DFT results

| Formula | Space group | System | Method | Remark | E_vac − E_F [eV] |
|---|---|---|---|---|---|
| (221)-oriented cubic MgRh2Sb surface | Fm-3m | - | r²SCAN | - | 4.01 |
| (100)-oriented tetragonal U2Ni2In surface | P4/mbm | 11.2 Å film | BEEF-vdW | doubtful | 3.49 |
| LaPd5 | P6/mmm | (11-20) surface | r²SCAN | - | 4.24 |
| (110)-oriented tetragonal HfTiMoNi surface | P4mm | 11.2 Å film | rev-vdW-DF2 | - | 4.40 |
| (11-21)-oriented hexagonal BaPt3Au2 surface | P6/mmm | half a plane of Pt termination above BaPt2Au2 | r²SCAN | - | 4.28 |
| (211)-oriented cubic Sr3Nb4O12 surface | Im-3 | O (out of SrNb2O2) termination above O (out of 3 O) and O | r²SCAN | - | 3.18 |
| CaYPt4Si4 | P4mm | (101) surface, ending in CaY over PtSi | r²SCAN | - | 2.49 |
| (101)-oriented orthorhombic NiP2 surface | Pnnm | no spin | r²SCAN | - | 5.28 |
| (001)-oriented orthorhombic La3InTe2 surface | Immm | LaTe termination above LaIn | r2SCAN+rVV10 | - | 3.02 |
| (11-20)-oriented rhombohedral Ti2NAs surface | R3m | 7.8 Å film | HSE | - | 4.25 |
| (211)-oriented skutterudite RhP3 surface | - | half a plane of Rh termination above P | r²SCAN | - | 4.69 |
| La2IrIn8 | P4/mmm | (001) surface, ending in 2 In over LaIn | r²SCAN | - | 4.22 |